{"formula": "Mg2Ag3Ga", "sg": "Cmmm", "xc": "DFT (r2SCAN)", "colour CIELAB (L*)": 87, "colour CIELAB (a*)": 2, "colour CIELAB (b*)": -1, "colour CIELAB (C*)": 2}
{"formula": "Pt4Sb", "sg": "Imma", "xc": "DFT (r2SCAN)", "colour CIELAB (L*)": 82, "colour CIELAB (a*)": 1, "colour CIELAB (b*)": 1, "colour CIELAB (C*)": 2}
{"formula": "Sc6O5", "sg": "C2/m", "xc": "DFT (r2SCAN)", "colour CIELAB (L*)": 87, "colour CIELAB (a*)": 0.00, "colour CIELAB (b*)": 7, "colour CIELAB (C*)": 7}
{"formula": "Sr4Ir3C5", "sg": "C2/m", "xc": "DFT (r2SCAN)", "colour CIELAB (L*)": 65, "colour CIELAB (a*)": 0.00, "colour CIELAB (b*)": -1, "colour CIELAB (C*)": 1}
{"formula": "Y2BiAs", "sg": "R-3m", "xc": "r2SCAN+rVV10", "colour CIELAB (L*)": 65, "colour CIELAB (a*)": 3, "colour CIELAB (b*)": -4, "colour CIELAB (C*)": 5}
{"formula": "Y3In", "sg": "I4/mmm", "xc": "DFT (r2SCAN)", "colour CIELAB (L*)": 81, "colour CIELAB (a*)": -3, "colour CIELAB (b*)": 12, "colour CIELAB (C*)": 12}
{"formula": "La3Ir2Al4", "sg": "C2/m", "xc": "DFT (r2SCAN)", "colour CIELAB (L*)": 78, "colour CIELAB (a*)": 2, "colour CIELAB (b*)": 2, "colour CIELAB (C*)": 3}
{"formula": "Rh5GeB2", "sg": "Immm", "xc": "DFT (r2SCAN)", "colour CIELAB (L*)": 82, "colour CIELAB (a*)": 1, "colour CIELAB (b*)": 4, "colour CIELAB (C*)": 5}
{"formula": "Mn3Co8Si5", "sg": "Pm-3m", "xc": "DFT (r2SCAN)", "colour CIELAB (L*)": 70}
{"formula": "Y3PtTe", "sg": "P21/m", "xc": "r2SCAN+rVV10", "colour CIELAB (L*)": 72, "colour CIELAB (a*)": -4, "colour CIELAB (b*)": 13, "colour CIELAB (C*)": 13}
{"formula": "Ba6Bi2NF", "sg": "Fm-3m", "xc": "r2SCAN+rVV10", "colour CIELAB (L*)": 59, "colour CIELAB (a*)": -4, "colour CIELAB (b*)": -12, "colour CIELAB (C*)": 13}
{"formula": "TaRu2Rh", "sg": "P4/mmm", "xc": "DFT (r2SCAN)", "colour CIELAB (L*)": 80, "colour CIELAB (a*)": 1, "colour CIELAB (b*)": -6, "colour CIELAB (C*)": 6}
{"formula": "Ba2Sr6IrPt", "sg": "Fm-3m", "xc": "DFT (r2SCAN)", "colour CIELAB (L*)": 76, "colour CIELAB (a*)": -9, "colour CIELAB (b*)": 3, "colour CIELAB (C*)": 9}
{"formula": "ZnPt3O8", "sg": "R-3m", "xc": "r2SCAN+rVV10", "colour CIELAB (L*)": 51, "colour CIELAB (a*)": 0.00, "colour CIELAB (b*)": -4, "colour CIELAB (C*)": 4}
{"formula": "Sc3Ni8Ga", "sg": "R3m", "xc": "DFT (r2SCAN)", "colour CIELAB (L*)": 80, "colour CIELAB (a*)": 3, "colour CIELAB (b*)": 3, "colour CIELAB (C*)": 4}
{"formula": "TaRuAu", "sg": "I4mm", "xc": "DFT (r2SCAN)", "colour CIELAB (L*)": 81, "colour CIELAB (a*)": -3, "colour CIELAB (b*)": 0.00, "colour CIELAB (C*)": 3}
{"formula": "Nb3V3Rh2", "sg": "Pmm2", "xc": "DFT (r2SCAN)", "colour CIELAB (L*)": 86, "colour CIELAB (a*)": -1, "colour CIELAB (b*)": 5, "colour CIELAB (C*)": 5}
{"formula": "WMnRuGa", "sg": "F-43m", "xc": "DFT (r2SCAN)", "colour CIELAB (L*)": 84, "colour CIELAB (a*)": -4, "colour CIELAB (b*)": 3, "colour CIELAB (C*)": 5}
{"formula": "Zr2IrCu", "sg": "P21/m", "xc": "DFT (r2SCAN)", "colour CIELAB (L*)": 76, "colour CIELAB (a*)": 1, "colour CIELAB (b*)": 3, "colour CIELAB (C*)": 3}
{"formula": "InIr2Te3", "sg": "P-3m1", "xc": "r2SCAN+rVV10", "colour CIELAB (L*)": 75, "colour CIELAB (a*)": 1, "colour CIELAB (b*)": 0.00, "colour CIELAB (C*)": 1}
{"formula": "Zr5Zn3", "sg": "Cmmm", "xc": "DFT (r2SCAN)", "colour CIELAB (L*)": 80, "colour CIELAB (a*)": 1, "colour CIELAB (b*)": 5, "colour CIELAB (C*)": 5}
{"formula": "ScHfCu2Sn2", "sg": "P3m1", "xc": "DFT (r2SCAN)", "colour CIELAB (L*)": 77, "colour CIELAB (a*)": 0.00, "colour CIELAB (b*)": 6, "colour CIELAB (C*)": 6}
{"formula": "AgZr2S4", "sg": "Fd-3m", "xc": "DFT (r2SCAN)", "colour CIELAB (L*)": 62, "colour CIELAB (a*)": -7, "colour CIELAB (b*)": -4, "colour CIELAB (C*)": 8}
{"formula": "Zr2Co2Pd", "sg": "P4/mbm", "xc": "DFT (r2SCAN)", "colour CIELAB (L*)": 80, "colour CIELAB (a*)": 0.00, "colour CIELAB (b*)": 4, "colour CIELAB (C*)": 4}
{"formula": "V2GeC MAX phase", "xc": "DFT (r2SCAN)", "colour CIELAB (L*)": 76, "colour CIELAB (a*)": 5, "colour CIELAB (b*)": 6, "colour CIELAB (C*)": 8}
{"formula": "Y2AgAu3", "sg": "P-3m1", "xc": "DFT (r2SCAN)", "colour CIELAB (L*)": 79, "colour CIELAB (a*)": -2, "colour CIELAB (b*)": 12, "colour CIELAB (C*)": 12}
{"formula": "Hf2MnRh", "sg": "Fm-3m", "xc": "DFT (r2SCAN)", "colour CIELAB (L*)": 77, "colour CIELAB (a*)": 2, "colour CIELAB (b*)": 1, "colour CIELAB (C*)": 3}
{"formula": "BaPdIn3", "sg": "I4mm", "xc": "DFT (r2SCAN)", "colour CIELAB (L*)": 81, "colour CIELAB (a*)": 4, "colour CIELAB (b*)": 13, "colour CIELAB (C*)": 14}
{"formula": "HfPt2Zn", "sg": "Pmmn", "xc": "DFT (r2SCAN)", "colour CIELAB (L*)": 77, "colour CIELAB (a*)": 1, "colour CIELAB (b*)": 4, "colour CIELAB (C*)": 4}
{"formula": "Mg4Pd5Au", "sg": "P4/mmm", "xc": "DFT (r2SCAN)", "colour CIELAB (L*)": 82, "colour CIELAB (a*)": 2, "colour CIELAB (b*)": 7, "colour CIELAB (C*)": 7}
{"formula": "Sr3Zn2In", "sg": "P4/mmm", "xc": "DFT (r2SCAN)", "colour CIELAB (L*)": 83, "colour CIELAB (a*)": -1, "colour CIELAB (b*)": 1, "colour CIELAB (C*)": 1}
{"formula": "YAu2Zn", "sg": "Fm-3m", "xc": "DFT (r2SCAN)", "colour CIELAB (L*)": 88, "colour CIELAB (a*)": -3, "colour CIELAB (b*)": 18, "colour CIELAB (C*)": 18}